Simulation summary

* ordered Cs0.5Li0.5F [C2/c]: r²SCAN electron DOS effective mass 0.51 m0, conduction band effective density of states N_c at 300 K 9e+18 cm⁻³, energy distance from the lowest conduction band to the next 0.57 eV, effective hole mass 9.5 m0, effective hole mass for density of states calculations 17 m0, valence-band effective DOS at 300 K 1.8e+21 cm⁻³
* UAu2Na2Te4 [C2/m]: r2SCAN+rVV10 electron DOS effective mass 5.2 m0, conduction band effective density of states N_c at 300 K 2.9e+20 cm⁻³, separation between the lowest conduction band and the next one of the same spin 0.12 eV, effective hole mass 0.60 m0, effective hole mass for density of states calculations 1.5 m0, valence-band effective DOS at 300 K 4.6e+19 cm⁻³
* Sr3ZnRu2O9 [P21/c]: r²SCAN electron DOS effective mass 8.7 m0, conduction band effective density of states N_c at 300 K 6.5e+20 cm⁻³, separation between the lowest conduction band and the next one of the same spin 0.00 eV, effective hole mass 5.0 m0, effective hole mass for density of states calculations 8.0 m0, valence-band effective DOS at 300 K 5.7e+20 cm⁻³
* RbC6HO4Cl2·2H2O [P21/c]: r2SCAN+rVV10 electron DOS effective mass 6.9 m0, conduction band effective density of states N_c at 300 K 4.6e+20 cm⁻³, energy distance from the lowest conduction band to the next 0.00 eV, effective hole mass 9.6 m0, effective hole mass for density of states calculations 9.8 m0, valence-band effective DOS at 300 K 7.8e+20 cm⁻³
* Mn2CaAs2 [I4/mmm]: r²SCAN electron DOS effective mass 1.3 m0, conduction band effective density of states N_c at 300 K 3.9e+19 cm⁻³, separation between the lowest conduction band and the next one of the same spin 0.46 eV, effective hole mass 0.82 m0, effective hole mass for density of states calculations 2.4 m0, valence-band effective DOS at 300 K 9.1e+19 cm⁻³
* AgSc(SeO3)2 [Pnma]: r²SCAN electron DOS effective mass 5.2 m0, conduction band effective density of states N_c at 300 K 3e+20 cm⁻³, energy distance from the lowest conduction band to the next 0.00 eV, effective hole mass 5.6 m0, effective hole mass for density of states calculations 11 m0, valence-band effective DOS at 300 K 8.6e+20 cm⁻³
* Pu2Cl3F2 [C2/m]: r²SCAN electron DOS effective mass 8.6 m0, conduction band effective density of states N_c at 300 K 6.4e+20 cm⁻³, separation between the lowest conduction band and the next one of the same spin 0.19 eV, energy separation to the opposite-spin conduction band minimum 1.62 eV, effective hole mass 33 m0, effective hole mass for density of states calculations 18 m0
* C38H36 [P-1]: r2SCAN+rVV10 electron DOS effective mass 6.0 m0, conduction band effective density of states N_c at 300 K 3.7e+20 cm⁻³, energy distance from the lowest conduction band to the next 1.47 eV, effective hole mass 4.5 m0, effective hole mass for density of states calculations 4.2 m0, valence-band effective DOS at 300 K 2.1e+20 cm⁻³
* Au2SrBa4O8 [I4/mmm]: r²SCAN electron DOS effective mass 0.86 m0, conduction band effective density of states N_c at 300 K 2e+19 cm⁻³, energy distance from the lowest conduction band to the next 0.68 eV, effective hole mass 2.1 m0, effective hole mass for density of states calculations 2.6 m0, valence-band effective DOS at 300 K 1.1e+20 cm⁻³
* UMgB2O7 [Pbcm]: r²SCAN electron DOS effective mass 28 m0, conduction band effective density of states N_c at 300 K 3.7e+21 cm⁻³, energy distance from the lowest conduction band to the next 0.00 eV, effective hole mass 4.1 m0, effective hole mass for density of states calculations 6.2 m0, valence-band effective DOS at 300 K 3.9e+20 cm⁻³
* copper metaborate CuB2O4: r²SCAN electron DOS effective mass 22 m0, conduction band effective density of states N_c at 300 K 2.6e+21 cm⁻³, separation between the lowest conduction band and the next one of the same spin 0.38 eV, energy separation to the opposite-spin conduction band minimum 0.01 eV, effective hole mass 2.9 m0, effective hole mass for density of states calculations 2.6 m0
* Sb2S3 [C2/m]: r2SCAN+rVV10 electron DOS effective mass 0.85 m0, conduction band effective density of states N_c at 300 K 2e+19 cm⁻³, energy distance from the lowest conduction band to the next 0.16 eV, effective hole mass 1.7 m0, effective hole mass for density of states calculations 4.3 m0, valence-band effective DOS at 300 K 2.3e+20 cm⁻³
* Ca3Cr2Se6O18 [R-3c]: r2SCAN+U electron DOS effective mass 7.2 m0, conduction band effective density of states N_c at 300 K 4.9e+20 cm⁻³, separation between the lowest conduction band and the next one of the same spin 0.00 eV, energy separation to the opposite-spin conduction band minimum 0.51 eV, effective hole mass 6.6 m0, effective hole mass for density of states calculations 5.4 m0
* Fe(SO4)2 [C2/m]: r2SCAN+U+rVV10 electron DOS effective mass 8.4 m0, conduction band effective density of states N_c at 300 K 6.1e+20 cm⁻³, separation between the lowest conduction band and the next one of the same spin 1.33 eV, effective hole mass 11 m0, effective hole mass for density of states calculations 13 m0, valence-band effective DOS at 300 K 1.2e+21 cm⁻³
* CaCo3O13P3 [P21/m]: r2SCAN+U electron DOS effective mass 11 m0, conduction band effective density of states N_c at 300 K 8.6e+20 cm⁻³, separation between the lowest conduction band and the next one of the same spin 0.06 eV, effective hole mass 2.5 m0, effective hole mass for density of states calculations 7.7 m0, valence-band effective DOS at 300 K 5.4e+20 cm⁻³
* C4H9FNO3P [P212121]: r2SCAN+rVV10 electron DOS effective mass 1.0 m0, conduction band effective density of states N_c at 300 K 2.6e+19 cm⁻³, energy distance from the lowest conduction band to the next 0.47 eV, effective hole mass 19 m0, effective hole mass for density of states calculations 14 m0, valence-band effective DOS at 300 K 1.3e+21 cm⁻³
* EuClF (europium fluorochloride) [P4/nmm]: r²SCAN electron DOS effective mass 0.43 m0, conduction band effective density of states N_c at 300 K 7.1e+18 cm⁻³, separation between the lowest conduction band and the next one of the same spin 0.72 eV, energy separation to the opposite-spin conduction band minimum 0.32 eV, valence-band separation E_v1 − E_v2 within the VBM spin channel 0.00 eV
* BiAg2SbS4 [Imma]: r²SCAN electron DOS effective mass 1.2 m0, conduction band effective density of states N_c at 300 K 3.2e+19 cm⁻³, energy distance from the lowest conduction band to the next 0.04 eV, effective hole mass 0.44 m0, effective hole mass for density of states calculations 0.92 m0, valence-band effective DOS at 300 K 2.2e+19 cm⁻³
* ZrAg2Cl6 [R-3]: r2SCAN+rVV10 electron DOS effective mass 6.4 m0, conduction band effective density of states N_c at 300 K 4.1e+20 cm⁻³, energy distance from the lowest conduction band to the next 0.09 eV, effective hole mass 3.9 m0, effective hole mass for density of states calculations 9.8 m0, valence-band effective DOS at 300 K 7.6e+20 cm⁻³
* Mg3In2S6 [P3m1]: r2SCAN+rVV10 electron DOS effective mass 0.30 m0, conduction band effective density of states N_c at 300 K 4e+18 cm⁻³, energy distance from the lowest conduction band to the next 0.50 eV, effective hole mass 3.0 m0, effective hole mass for density of states calculations 7.3 m0, valence-band effective DOS at 300 K 5e+20 cm⁻³
* Cr2K4O7 [C2]: r2SCAN+U electron DOS effective mass 15 m0, conduction band effective density of states N_c at 300 K 1.5e+21 cm⁻³, separation between the lowest conduction band and the next one of the same spin 0.00 eV, energy separation to the opposite-spin conduction band minimum 0.81 eV, effective hole mass 7.1 m0, effective hole mass for density of states calculations 4.2 m0
* Bi4Ba8H2O [I4/mmm]: r2SCAN+rVV10 electron DOS effective mass 0.33 m0, conduction band effective density of states N_c at 300 K 4.8e+18 cm⁻³, energy distance from the lowest conduction band to the next 0.05 eV, effective hole mass 0.40 m0, effective hole mass for density of states calculations 1.0 m0, valence-band effective DOS at 300 K 2.6e+19 cm⁻³
* K5CoO2S [P4/mmm]: r2SCAN+rVV10 electron DOS effective mass 1.5 m0, conduction band effective density of states N_c at 300 K 4.6e+19 cm⁻³, separation between the lowest conduction band and the next one of the same spin 0.00 eV, effective hole mass 26 m0, effective hole mass for density of states calculations 12 m0, valence-band effective DOS at 300 K 1.1e+21 cm⁻³
* Cu2PuBr6 [P21/c]: r2SCAN+rVV10 electron DOS effective mass 5.5 m0, conduction band effective density of states N_c at 300 K 3.3e+20 cm⁻³, separation between the lowest conduction band and the next one of the same spin 0.00 eV, energy separation to the opposite-spin conduction band minimum 1.54 eV, effective hole mass 11 m0, effective hole mass for density of states calculations 8.1 m0
* CsCeC2O6 [C2/c]: r2SCAN+U electron DOS effective mass 23 m0, conduction band effective density of states N_c at 300 K 2.7e+21 cm⁻³, separation between the lowest conduction band and the next one of the same spin 0.00 eV, energy separation to the opposite-spin conduction band minimum 0.72 eV, effective hole mass for density of states calculations 30 m0, valence-band effective DOS at 300 K 4.2e+21 cm⁻³
* PaNa4F10 [P4/m]: r²SCAN electron DOS effective mass 29 m0, conduction band effective density of states N_c at 300 K 3.8e+21 cm⁻³, separation between the lowest conduction band and the next one of the same spin 0.00 eV, effective hole mass 7.3 m0, effective hole mass for density of states calculations 8.6 m0, valence-band effective DOS at 300 K 6.4e+20 cm⁻³
* C3H6N8 [P-1]: r2SCAN+rVV10 electron DOS effective mass 10 m0, conduction band effective density of states N_c at 300 K 8.3e+20 cm⁻³, energy distance from the lowest conduction band to the next 0.28 eV, effective hole mass 3.8 m0, effective hole mass for density of states calculations 8.7 m0, valence-band effective DOS at 300 K 6.5e+20 cm⁻³
* MoScO2 [C2/c]: r2SCAN+U electron DOS effective mass 0.95 m0, conduction band effective density of states N_c at 300 K 2.3e+19 cm⁻³, separation between the lowest conduction band and the next one of the same spin 0.77 eV, effective hole mass 0.90 m0, effective hole mass for density of states calculations 3.2 m0, valence-band effective DOS at 300 K 1.4e+20 cm⁻³
* Li2CuN [Pnma]: r²SCAN electron DOS effective mass 0.29 m0, conduction band effective density of states N_c at 300 K 3.9e+18 cm⁻³, energy distance from the lowest conduction band to the next 0.92 eV, effective hole mass 2.0 m0, effective hole mass for density of states calculations 4.9 m0, valence-band effective DOS at 300 K 2.7e+20 cm⁻³
* AuAg5F4 [Cm]: r²SCAN electron DOS effective mass 2.2 m0, conduction band effective density of states N_c at 300 K 8e+19 cm⁻³, energy distance from the lowest conduction band to the next 1.84 eV, effective hole mass 3.7 m0, effective hole mass for density of states calculations 10 m0, valence-band effective DOS at 300 K 8.2e+20 cm⁻³
* AuAgRb2Br6 [I4/mmm]: r2SCAN+rVV10 electron DOS effective mass 1.9 m0, conduction band effective density of states N_c at 300 K 6.6e+19 cm⁻³, energy distance from the lowest conduction band to the next 2.85 eV, effective hole mass 0.33 m0, effective hole mass for density of states calculations 0.93 m0, valence-band effective DOS at 300 K 2.3e+19 cm⁻³
* NaIn2I3 [Immm]: r2SCAN+rVV10 electron DOS effective mass 0.65 m0, conduction band effective density of states N_c at 300 K 1.3e+19 cm⁻³, energy distance from the lowest conduction band to the next 0.77 eV, effective hole mass 0.47 m0, effective hole mass for density of states calculations 0.83 m0, valence-band effective DOS at 300 K 1.9e+19 cm⁻³